| Crystal | Method | Result |
|---|---|---|
| fcc Au(111)/rhombohedral ZnGeO3(0001) junction | r2SCAN+rVV10 | shortest nearest-neighbor distance across the interface 2.76 angstrom; interface dipole Δ 0.151 eV |
| monoclinic Ni5Ge3(100)/cubic GaN(100) junction | r2SCAN+rVV10 | shortest nearest-neighbor distance across the interface 1.90 angstrom; interface dipole Δ -2.40 eV |
| bcc Ta(110)/cubic InSb(110) junction | r2SCAN+rVV10 | shortest nearest-neighbor distance across the interface 2.79 angstrom; interface dipole Δ 0.97 eV |
| cubic CsHgF3(100)/cubic In2O3(100) junction | r2SCAN+rVV10 | shortest nearest-neighbor distance across the interface 2.02 angstrom |
| cubic CoSi(110)/rhombohedral KTbS2(10-14) junction | r2SCAN+rVV10 | shortest nearest-neighbor distance across the interface 2.25 angstrom; interface dipole Δ 1.59 eV |
| hexagonal Be(0001)/cubic MgS(100) junction | r2SCAN+rVV10 | shortest nearest-neighbor distance across the interface 2.21 angstrom; interface dipole Δ 0.95 eV |
| β-Mo2N(001)/cubic BeS(100) junction | r2SCAN+rVV10 | shortest nearest-neighbor distance across the interface 1.61 angstrom; interface dipole Δ -0.515 eV |
| tetragonal Pb2ZrTiO6(100) [perovskite (110)]/tetragonal ZnCN2(100) junction | r2SCAN+rVV10 | shortest nearest-neighbor distance across the interface 1.92 angstrom |
| B2 ErMg(100)/hexagonal InN(11-20) junction | r2SCAN+rVV10 | shortest nearest-neighbor distance across the interface 2.09 angstrom; interface dipole Δ -1.41 eV |
| P63/mmc Ta3AlC2(0001) on F-43m ZnSe(111)A | r2SCAN+rVV10 | shortest nearest-neighbor distance across the interface 2.58 angstrom; interface dipole Δ 1.52 eV |
| Im-3m Mo(111) on P-3m1 CaMg2Sb2(0001) | r2SCAN+rVV10 | shortest nearest-neighbor distance across the interface 2.71 angstrom; interface dipole Δ 1.10 eV |
| hexagonal NbSi2(0001)/half-Heusler NbFeSb(110) junction | r2SCAN+rVV10 | shortest nearest-neighbor distance across the interface 2.31 angstrom; interface dipole Δ 0.68 eV |
| fcc Ac(111)/hexagonal WS2(0001) junction | r2SCAN+rVV10 | shortest nearest-neighbor distance across the interface 2.97 angstrom; interface dipole Δ -1.37 eV |
| hexagonal Pt2Si3(0001)/trigonal HfSe2(0001) junction | r2SCAN+rVV10 | shortest nearest-neighbor distance across the interface 2.44 angstrom; interface dipole Δ -1.15 eV |
| tetragonal Nb5Se4(110)/trigonal BaMg2Bi2(0001) junction | r2SCAN+rVV10 | shortest nearest-neighbor distance across the interface 2.57 angstrom |
| Fm-3m NaBr(100) on Pmna PdP2O6(010) | r2SCAN+rVV10 | shortest nearest-neighbor distance across the interface 2.31 angstrom |
| tetragonal HfH2(101)/zircon-type HfSiO4(100) junction | r2SCAN+rVV10 | shortest nearest-neighbor distance across the interface 2.12 angstrom; interface dipole Δ -0.167 eV |
| tetragonal Hf3Te2(001)/PbFCl-type BaHBr(001) junction | r2SCAN+rVV10 | shortest nearest-neighbor distance across the interface 3.50 angstrom; interface dipole Δ -0.31 eV |
| P-3m1 Sc2C(10-10) on P3221 SiO2(10-10) | r2SCAN+rVV10 | shortest nearest-neighbor distance across the interface 1.80 angstrom |
| fcc Pt(111)/rhombohedral RbDyS2(0001) junction, lattice match 2 | r2SCAN+rVV10 | shortest nearest-neighbor distance across the interface 3.43 angstrom; interface dipole Δ 3.89 eV |
| orthorhombic Pd7Se4(010)/cubic GeTe(110) junction | r2SCAN+rVV10 | shortest nearest-neighbor distance across the interface 2.39 angstrom |
| Pm-3m HoRh(100) on P21/c Ag2SiS3(001) | r2SCAN+rVV10 | shortest nearest-neighbor distance across the interface 2.89 angstrom; interface dipole Δ 0.42 eV |
| tetragonal W5Si3(110)/monoclinic SrBi2O4(100) junction | r2SCAN+rVV10 | shortest nearest-neighbor distance across the interface 1.81 angstrom; interface dipole Δ 2.18 eV |
| orthorhombic VB(001)/orthorhombic NiFe2O4(100) [spinel (110)] junction | r2SCAN+rVV10 | shortest nearest-neighbor distance across the interface 1.74 angstrom |
| cubic HoTe(100)/cubic BaZrO3(100) junction, lattice match 2 | r2SCAN+rVV10 | shortest nearest-neighbor distance across the interface 2.23 angstrom; interface dipole Δ 1.15 eV |
| Fd-3m ZnGa2O4(100) on P4mm PbTiO3(210) | r2SCAN+rVV10 | shortest nearest-neighbor distance across the interface 1.82 angstrom |
| rutile IrO2(100)/rhombohedral CaPtF6(12-32) junction | r2SCAN+rVV10 | shortest nearest-neighbor distance across the interface 2.05 angstrom; interface dipole Δ 0.426 eV |
| rhombohedral LaSb5O12(10-14)/tetragonal CuGaS2(110) junction | r2SCAN+rVV10 | shortest nearest-neighbor distance across the interface 1.83 angstrom |
| cubic RuAl(110)/orthorhombic GdAlO3(100) junction | r2SCAN+rVV10 | shortest nearest-neighbor distance across the interface 1.95 angstrom; interface dipole Δ 1.06 eV |
| tetragonal NbAs(001)/orthorhombic GeS(100) junction | r2SCAN+rVV10 | shortest nearest-neighbor distance across the interface 2.45 angstrom |
| Pmmn Cu3Sn(001) on Immm Sr2PdO3(001) | r2SCAN+rVV10 | shortest nearest-neighbor distance across the interface 2.24 angstrom; interface dipole Δ 2.16 eV |
| Fm-3m Al(111) on R-3 MgTiO3(0001) | r2SCAN+rVV10 | shortest nearest-neighbor distance across the interface 1.85 angstrom; interface dipole Δ 1.63 eV |